DFT results

Compound; Symmetry; System; Functional; Result
SrPd(PO4)2; C2/c; at 600 K; DFT-r2SCAN; "median free path (heat carriers) 9.2 nm; median speed (heat carriers) 2.9 km/s; median lifetime (heat carriers) 3.0 ps"
C₁₅H₁₁F₂NO; P-1; -; r2SCAN+rVV10; "energy above hull 256 meV/atom; cohesive energy 5.23 eV/atom; density 1.52 g/cm³"